formula  symmetry  method  result
UReB4  Pbam  r2SCAN meta-GGA  volume of the conventional unit cell 247.9 Å³; number of formula units Z 4; volume per atom 10.33 Å³
RhCuScSi2  I-4m2, no. 119  HSE06 hybrid DFT  volume of the conventional unit cell (Z = 2) 149.2 Å³; volume per atom 14.92 Å³
SnSi4Ge2C  Cm, no. 8  r2SCAN meta-GGA  volume of the conventional unit cell 307.1 Å³; number of atoms in the cell 16; volume per atom 19.20 Å³
AuPd2Pt  P4/mmm, no. 123  PET-OMat-S (machine-learned potential)  volume of the conventional unit cell 63.89 Å³; number of atoms in the cell 4
cubic Laves phase Pd2Sr  -  r2SCAN meta-GGA  volume of the conventional unit cell 487.2 Å³; number of atoms in the cell 24
MoNbTiSi6  P2, no. 3  DFT (PBEsol)  volume of the conventional unit cell (9 atoms) 124.2 Å³
LaRuNiGa2  P4/nmm  r2SCAN+rVV10  volume of the conventional unit cell 179.3 Å³; number of formula units Z 2
Rh3InBa2O8  R3m, no. 160  mBEEF  volume of the conventional unit cell (hexagonal axes) 639.2 Å³; number of atoms in the cell 42
In7N  P-4m2, no. 115  r2SCAN+rVV10  volume of the conventional unit cell 371.5 Å³; number of atoms in the cell 16
ordered Sn0.125Si0.875C  P3m1, no. 156  r2SCAN meta-GGA  volume of the conventional unit cell (16 atoms) 176.1 Å³
Ti3InO  Pm-3m  r2SCAN meta-GGA  volume of the conventional unit cell 74.15 Å³; number of atoms in the cell 5; volume per atom 14.83 Å³
Al2PAs  Pmn2_1, no. 31  DFT (PBEsol)  volume of the conventional unit cell 172.9 Å³; number of formula units Z 2
NiO  P-3m1, no. 164  r2SCAN+U  volume of the conventional unit cell 80.80 Å³; number of formula units Z 4
GeV4Se4S4  F-43m, no. 216  r2SCAN meta-GGA  volume of the conventional unit cell 1046 Å³; number of formula units Z 4; volume per atom 20.11 Å³
Li2Fe5S8  P2  r2SCAN meta-GGA  volume of the conventional unit cell 316.5 Å³; number of formula units Z 1; volume per atom 21.10 Å³
ZnAgAu2  R-3m, no. 166  SevenNet-l3i5 (machine-learned potential)  volume of the conventional unit cell (hexagonal axes) 209.8 Å³; number of formula units Z 3
Ga4Ir2Mn  C2/m, no. 12  DFT (PBEsol)  volume of the conventional unit cell 207.9 Å³; number of formula units Z 2; volume per atom 14.85 Å³
ε-InAu3  -  r2SCAN meta-GGA  volume of the conventional unit cell 147.2 Å³; number of formula units Z 2; volume per atom 18.41 Å³
rhombohedral BaBiO3  R-3  HSE06 hybrid DFT  volume of the conventional unit cell (hexagonal axes, Z = 6) 493.3 Å³
Ga3Mn2  I4/mmm, no. 139  r2SCAN meta-GGA  volume of the conventional unit cell 145.4 Å³; number of formula units Z 2
CoMoGe  Pnma, no. 62  SevenNet-l3i5 (machine-learned potential)  volume of the conventional unit cell (Z = 4) 162.0 Å³; volume per atom 13.50 Å³
wurtzite ZnSe  P63mc  BLYP+D3  volume of the conventional unit cell 93.42 Å³; number of atoms in the cell 4
Ir3Ca2Si  R-3m, no. 166  r2SCAN meta-GGA  volume of the conventional unit cell (hexagonal axes, 18 atoms) 309.4 Å³; volume per atom 17.19 Å³
ZnAg2Ba2O2Se2  I4/mmm, no. 139  r2SCAN meta-GGA  volume of the conventional unit cell 362.0 Å³; number of atoms in the cell 18